## TiSi in Cmcm, no. 63
vdW-DF2 results
cell volume: 124.9 Å³
number of atoms in the cell: 8
volume per atom: 15.61 Å³

## CaInI3 in Cmcm
r2SCAN+rVV10 results
unit-cell volume: 777.8 Å³
number of formula units Z: 4

## Li3Tl2Br5 in C2/m, no. 12
PET-MAD-S 1.6 (machine-learned potential) results
cell volume (20 atoms): 558.2 Å³

## Ca2TiGeO6 in P4/mmm
MACE-MPA-0+D3(BJ) (machine-learned potential) results
unit-cell volume (10 atoms): 110.7 Å³
volume per atom: 11.07 Å³

## ReSSe in P-6m2, no. 187
PBE+D3(BJ) results
unit cell volume: 107.1 Å³
number of formula units Z: 2

## KCaMoF6 in P-31c, no. 163
r2SCAN+U results
volume of the unit cell (Z = 2): 317.2 Å³
volume per atom: 17.62 Å³

## BaAu2Se2 in I4/mmm, no. 139
PET-OMat-S (machine-learned potential) results
volume of the conventional unit cell (10 atoms): 251.3 Å³

## Li4Al3 in Immm, no. 71
PBEsol results
unit cell volume: 227.1 Å³
number of formula units Z: 2

## KCaMnO4 in Cmcm
r2SCAN+U results
volume of the conventional unit cell (Z = 4): 415.5 Å³

## MoS3 in Im-3, no. 204
PBE results
unit cell volume: 594.6 Å³
number of formula units Z: 8

## BaLi2AlS4 in I222, no. 23
HSE06 results
unit-cell volume: 357.2 Å³
number of atoms in the cell: 16
volume per atom: 22.32 Å³

## SrPmCdF7 in P-1, no. 2
r2SCAN+rVV10 results
conventional cell volume: 812.4 Å³
number of atoms in the cell: 60
volume per atom: 13.54 Å³

## KAg2BS3 in P-1, no. 2
r2SCAN+rVV10 results
unit cell volume (14 atoms): 305.5 Å³

## WMo3S2Se6 in P3m1, no. 156
r2SCAN+D3(BJ) results
unit cell volume (12 atoms): 237.5 Å³

## hexagonal WC in P-6m2
PBE results
volume of the conventional unit cell: 21.06 Å³
number of formula units Z: 1

## Cu15Se8 in P21
r2SCAN results
volume of the conventional unit cell: 775.6 Å³
number of formula units Z: 2

## Co3Pt2Ni3 in P4mm, no. 99
MACE-MPA-0 (machine-learned potential) results
volume of the conventional unit cell: 98.31 Å³
number of formula units Z: 1

## Ag3F2 in P63/mmc
r2SCAN+rVV10 results
volume of the conventional unit cell (10 atoms): 141.6 Å³

## CrMn3O6 in R3, no. 146
BLYP results
volume of the conventional unit cell (hexagonal axes): 309.1 Å³
number of formula units Z: 3

## CaPtInGa in C2/m, no. 12
r2SCAN results
unit cell volume: 334.4 Å³
number of atoms in the cell: 16

## Sn in P43212
PET-OMAD-S (machine-learned potential) results
conventional cell volume: 354.1 Å³
number of atoms in the cell: 12
volume per atom: 29.51 Å³

## GeC in R-3m, no. 166
PBE+D3(BJ) results
unit cell volume (hexagonal axes, 12 atoms): 185.9 Å³

## LiNa2BiBr6 in R3, no. 146
r2SCAN+D3(BJ)-ATM results
unit cell volume (hexagonal axes, 30 atoms): 904.9 Å³
volume per atom: 30.16 Å³

## Mn3Pd11 in C2/m
PBEsol results
volume of the unit cell: 404.0 Å³
number of formula units Z: 2